- monoclinic CoNiCu<sub>5</sub> (Cm, monoclinic): r2SCAN meta-GGA (remark: another spin order may be lower) magnetic moment 1.79 μB per formula unit
- USeF (P-6m2): r2SCAN meta-GGA net magnetic moment 3.0 μB/formula unit